Simulation summary

At the r2SCAN+rVV10 level, AuIn3P2Te2 in P-4m2 shows a density of 6.15 g/cc, a formation energy with respect to competing phases of 66 meV atom⁻¹, a cohesive energy of 3.25 eV per atom and a D(EF) of 0.00 per eV per atom. At the r²SCAN level, SrCu5Ge2 in Immm shows an imaginary dielectric function ε2 (interband only) at 0.5 eV of 53, an imaginary dielectric function ε2 (interband only) at 0.75 eV of 30, an imaginary dielectric function ε2 (interband only) at 1 eV of 28, an imaginary dielectric function ε2 (interband only) at 1.25 eV of 23, an imaginary dielectric function ε2 (interband only) at 1.5 eV of 18 and an imaginary dielectric function ε2 (interband only) at 2 eV of 11. According to GGA-PBEsol, Pd4CuH4 in I4/m has a volume of 8.9 Å3/atom. According to r2SCAN+rVV10, In2CrZr2Se6 in C2/m has a bulk modulus of 36 GPa. According to HSE, MnTiCl6 in P-31m has a magnitude of the largest Mn magnetic moment within atomic spheres of 4.45 Bohr magnetons. According to HSE, MgCdTe2 in P4/mmm has a lowest optical-branch frequency at the BZ center (negative for an imaginary mode) of 30.66 cm^-1. At the r2SCAN+U shifted to the HSE06 gap level, SrCo(CO3)2 in P-1 shows an optical absorption edge at 1 μm⁻¹ (direct transitions only) of 5.28 eV, a calculated absorption threshold measured from the band-gap energy of 0.51 eV, an optical absorption edge at 10 μm⁻¹ (direct transitions only) of 6.79 eV, an α at 589 nm (direct transitions only) of 0.00 per μm and an ideal solar cell efficiency for a 0.5 μm thick absorber with direct absorption only of 0.0 %. According to r2SCAN+U, NaBaNpCl6 in P-31c has an energy above hull (E_hull) of 69 meV atom⁻¹ and a density of 3.46 g/cc.